Computed values

crystal  space group  system  method  remark  energy of substitution [eV]
GaNiPd  No. 129  Al_Ga defect, sublattice concentration 1/8  BEEF-vdW  -  -0.44
Nb5Se4  No. 87  vanadium-for-Nb substitution (7-fold site), sublattice concentration 1/15  hybrid DFT (HSE06)  -  0.36
Ba4SrAu2O8  I4/mmm  La substituting for Ba, 1 in 12  SevenNet-l3i5 (machine-learned potential)  -  -2.48
B2 AlY  -  Ta_Y defect, sublattice concentration 1/16  MS0  -  2.36
C3N2Zr5  No. 12  Nb_Zr defect (site 3 of 3), sublattice concentration 1/15  r2SCAN+SOC  doubtful: it includes the strain energy of another functional's geometry  1.30
Fe2AlB2  P4/mbm  Pb substituting for Al, 1 in 6  mBEEF  doubtful: it includes the strain energy of another functional's geometry  5.62
Ir5Sc4Y  No. 123  Mg_Sc defect (8-fold site), sublattice concentration 1/16  SOGGA11  -  1.19
Al3Cu2  No. 164  Ta_Al defect (6-fold site), sublattice concentration 1/27  PET-OMat-S (machine-learned potential)  -  1.83
ordered MgS0.25Te0.75  No. 25  P_S defect, sublattice concentration 1/4  hybrid DFT (HSE06)  doubtful: it includes the strain energy of another functional's geometry  3.03
C2HfSi  No. 186  Sb_Si defect (site 2 of 2), sublattice concentration 1/12  DFT (PBEsol)  doubtful  1.91
Cd3SeTe5Zn3  No. 1  Ag_Cd defect (site 2 of 3), sublattice concentration 1/6  hybrid DFT (HSE06)  doubtful: it includes the strain energy of another functional's geometry  1.55
B20 PtAl  P213  Cr substituting for Pt, 1 in 32  DFT (r2SCAN)  doubtful  1.86
kesterite CZGeS  -  Ag_Zn defect, sublattice concentration 1/4  PET-MAD-S 1.6 (machine-learned potential)  -  1.68
ordered In0.75Ga0.25As  No. 38  B_Ga defect, sublattice concentration 1/4  hybrid DFT (HSE06)  doubtful: it includes the strain energy of another functional's geometry  2.26
AsIn3Te4Zn  No. 1  Cd_Zn defect, sublattice concentration 1/4  DFT (PBEsol)  -  0.08
In4SSe2Te3  No. 8  Bi_Te defect (site 1 of 3), sublattice concentration 1/9  PET-OMat-S (machine-learned potential)  doubtful: it includes the strain energy of another functional's geometry  0.97